DFT results

K₃RbAu₂P₂ (No. 6) by DFT-LDA -> reciprocal of the direction-averaged inverse hole effective mass 1.379 m_0
KLaSi(CN₂)₄ (No. 18) by hybrid DFT (HSE06) -> optical dielectric constant 2.95, refractive index 1.72, linear birefringence 0.329, reflectivity below the band gap 0.070, electronic polarizability 23.4 Å³ per formula unit
ThZr₄Ti₂TcSe₁₆ (001) (No. 12) by r2SCAN+rVV10 -> specific surface energy 0.16 J m⁻²
amorphous B₀.₃₃Si₀.₂₇Ti₀.₂₁Zr₀.₁₉O₁.₈₃₅ by r2SCAN+rVV10 (remark: a learned potential made the glass) -> mass density (ρ) 3.089 g/cm³, modulus of elasticity 68.908 GPa, avg. CN of cations 4.343, bond length (mean) 1.762 Å, E_form -3.006 eV atom⁻¹
Fe₂Be (No. 139) by DFT (r2SCAN) -> largest local moment 2.56 μB, magnetization 1.78 T, absolute spin polarisation at the Fermi level 48 %, E(lowest non-FM order) − E(FM) 103 meV per magnetic atom
RbCuFe(PO₄)₂ (No. 14) by r2SCAN+U -> elastic stiffness C44 58.5 GPa, elastic stiffness C55 38.0 GPa, elastic stiffness C66 47.1 GPa, elastic stiffness C15 0.5 GPa, elastic stiffness C25 -1.1 GPa, elastic stiffness C35 -8.0 GPa
Mg₂Hg₄Se₅Te (No. 156) by PET-OMat-S (machine-learned potential) -> cell volume per atom 30.5 A^3/atom
LaIrSn2 (Cmcm), 119Sn Mössbauer spectrum by DFT (r2SCAN) -> ⟨δ⟩ relative to CaSnO₃ or SnO₂ 1.71 mm/s